Computed values

full matrix elements in PBEsol, on HSE06's bands predicts that CuCdAlS3 [Cm] has a μ_e from full e–ph matrix elements of 440 cm²/Vs.